Calculated properties

InS (indium monosulfide) in R3̄m; HSE06 with spin–orbit coupling; undoped thermopower S at 900 K with relaxation time inversely proportional to the DOS: -861 μV K⁻¹
Rb₃Y₃NpTe₈ in R3̄m; r2SCAN+rVV10; cohesive energy per atom: 4.22 eV per atom; mass density: 5.08 g/cm^3; energy of formation including the spin-orbit interaction: -1.525 eV per atom
ZrCrB₂ in Amm2; r²SCAN; C11: 520 GPa; C12: 80.6 GPa; C13: 124 GPa; C22: 418 GPa; C23: 154 GPa; C33: 332 GPa
RuIr3O8 in Immm; HSE06; maximum absolute local magnetic moment on Ru (atomic-sphere integration): 1.00 μB; maximum absolute local magnetic moment on Ir (atomic-sphere integration): 0.34 μB; maximum absolute local magnetic moment on O (atomic-sphere integration): 0.10 μB
KNpTaO₆ in Imma; r2SCAN shifted to the HSE06 gap; index of refraction for a-polarized light (589 nm): 2.09; refractive index n along [010] at λ = 589 nm: 2.09; refractive index along the c axis at 589 nm: 2.07
otavite (cadmium carbonate) in R3̄c; r2SCAN+rVV10; E_form: -1.5 eV per atom; vs experiment: formation enthalpy -747 kJ/mol (G0_1, 298 K)
KTl₂SbF₆ in P2₁/c, 121Sb Mössbauer resonance; r²SCAN; isomer shift at Sb nuclei (InSb standard): -12.43 mm/s; antimony nuclear quadrupole coupling e²Qq: 0.97 mm/s; V_zz(Sb): -2.22 ×10²¹ V/m²; antimony electric field gradient (EFG) asymmetry parameter: 0.43
ordered Sr₀.₈Ca₀.₂S in I4/mmm; PET-MAD-S 1.6 (machine-learned potential) (remark: without LO-TO splitting); highest optical phonon frequency at Γ: 299 cm^-1
Mg4SnSe6 in Cc, Mg on Sn's site; HSE06 (remark: further charges may be stable); charge-state transition level (0/2−) referenced to the VBM: 1.48 eV; charge-state transition level (0/2−) under the CBM: 1.20 eV
Ba2AgSi3 in Fddd, B on Si's site, site 16f at 0.12 0.47 0.12; r2SCAN with HSE06 band edges (remark: further charges may be stable); unpaired-spin count for q = 0: 1
In3Te4 in P-43m; r2SCAN+rVV10; average volume per atom: 37 Å3/atom
orthorhombic YCuS₂(100)/tetragonal HgCdTe₂(001) [zincblende (100)] stack; r2SCAN+rVV10; work per unit area to separate the interface into two free surfaces: 0.27 J m-2; shortest distance across the interface: 2.85 Å; interface dipole (ID): -0.06 eV